First-principles data

1. Rb₂BaCr₂O₈ (space group #166): r2SCAN (remark: has imaginary modes) electronic permittivity 3.05, refractive index 1.75, birefringence 0.070, reflectance below the gap 0.074, electronic polarisability 20.9 Å³ per formula unit, highest polar longitudinal frequency 984 cm-1
2. K₃AlSb₂ (space group #72): r2SCAN+rVV10 hole mass (along c) 0.61 m_e, hole mass (along a) 2.1 m_e, hole mass (along b) 15 m_e
3. La₂N (space group #166): r2SCAN+rVV10 barrier to sliding 2.98 meV/Å², barrier to sliding, at the harder gap if there are two 2.98 meV/Å²
4. HfMnCoPt (space group #47), (001) biaxial strain, ε_∥ = +1%, ε_⊥ = 0: r2SCAN-L net moment 1.0 μB per atom